Calculated properties

cubic Cr<sub>4</sub>SnSe<sub>8</sub> in F-43m was studied in r2SCAN meta-GGA, where its rms vibrational amplitude of chromium along a single axis at T = 298 K equals 0.094 Å, its rms vibrational amplitude of tin along a single axis at T = 298 K equals 0.090 Å and its rms vibrational amplitude of selenium along a single axis at T = 298 K equals 0.096 Å.